Q: What does r2SCAN give for pyrite-type nickel disulfide?
A: The cell volume V (12 atoms) is 184.7 Å³.

Q: What does r2SCAN give for BeCo2S4 in Fd-3m?
A: The cell volume V is 808.6 Å³, the number of atoms in the cell is 56 and the volume per atom is 14.44 Å³.

Q: What does MACE-MPA-0 (machine-learned potential) give for monoclinic antimony telluride in P2_1/m?
A: The cell volume V is 357.2 Å³, the number of formula units Z is 2 and the volume per atom is 35.72 Å³.

Task: estimate the r2SCAN result for rhombohedral MgTaN2 in R-3m.
Answer: cell volume V (hexagonal axes) 124.4 Å³ and number of formula units Z 3

Q: What does PBEsol give for trigonal B7AlN8 in P3m1?
A: The cell volume V (Z = 1) is 102.6 Å³ and the volume per atom is 6.413 Å³.

Q: What does r2SCAN+U give for orthorhombic CoTcO3 in Fddd?
A: The cell volume V is 878.4 Å³ and the number of atoms in the cell is 80.

Q: What does HSEsol give for Cs2AgSbCl6 double perovskite in Fm-3m?
A: The cell volume V (Z = 4) is 1189 Å³ and the volume per atom is 29.73 Å³.

Q: What does r2SCAN give for SrAg8Al4 in I4/mmm?
A: The cell volume V is 472.7 Å³ and the number of atoms in the cell is 26.

Q: What does SevenNet-0 (machine-learned potential) give for SrSc2O4 in P21/m?
A: The cell volume V is 198.0 Å³ and the number of atoms in the cell is 14.

Task: estimate the r2SCAN result for tetragonal Y2Ir4GaGe3 in P-4m2.
Answer: cell volume V 177.2 Å³, number of formula units Z 1 and volume per atom 17.72 Å³

Q: What does r2SCAN give for InCrO3 in R3c?
A: The cell volume V (hexagonal axes) is 329.1 Å³, the number of formula units Z is 6 and the volume per atom is 10.97 Å³.

Task: estimate the HSEsol result for AcAg16Ga8Al7Se32 in P-4.
Answer: cell volume V 1574 Å³, number of formula units Z 1 and volume per atom 24.59 Å³

Task: estimate the r2SCAN+rVV10 result for monoclinic BaWC2 in P2_1/c.
Answer: cell volume V (32 atoms) 549.4 Å³ and volume per atom 17.17 Å³

Task: estimate the MS2 result for TiHfGa6 in P4/mmm.
Answer: cell volume V (8 atoms) 127.9 Å³

Task: estimate the r2SCAN+D3(BJ) result for Hg2SSe in P-4m2.
Answer: cell volume V 109.8 Å³, number of formula units Z 1 and volume per atom 27.44 Å³

Task: estimate the PBE result for CoNiAl2 in P2/m.
Answer: cell volume V (4 atoms) 49.97 Å³